Simulation summary

At the r2SCAN level, ZrRh4Al3 (R-3m) shows a mean interband ε2 from 800 to 2500 nm of 21. According to r2SCAN+rVV10, Y3Bi2S (P-3m1) has a formation energy of -1.46 eV per atom. According to r2SCAN, Y5Si3H (P63/mcm) has a mean Bader charge (Y) of 1.52 e, a mean Bader charge (Si) of -2.28 e and a mean Bader charge (H) of -0.77 e. According to r2SCAN, FeTeSe (Pmn21) has a field gradient Vzz (Fe) of 9.98 ×10²¹ V/m², a field gradient's asymmetry (Fe) of 0.94, a field gradient Vzz (Te) of 58.2 ×10²¹ V/m², a field gradient's asymmetry (Te) of 0.06, a field gradient Vzz (Se) of 31.0 ×10²¹ V/m² and a field gradient's asymmetry (Se) of 0.18. At the r2SCAN level, PbZr3O8 (I-42m) (remark: signs depend on the cell's orientation) shows a piezoelectric stress coefficient (e14) of 2.46 C/m² and a piezoelectric stress coefficient (e36) of 2.33 C/m². At the r2SCAN level, the (110) surface of Sc3Ir5Si2 (P4/mbm) (another cut) shows a surface energy of 2.15 J/m². According to strained cells' stresses (r2SCAN+rVV10), alpha-GeSe (Pnma) (temperature: 300, carriers: holes, doping: 19) has a longitudinal modulus, as AMSET was given it of 56 GPa. At the PBEsol level, the Sr(Cd) defect in chalcopyrite cadmium germanium arsenide (substitution level 1/8) shows a substitution energy of -0.45 eV.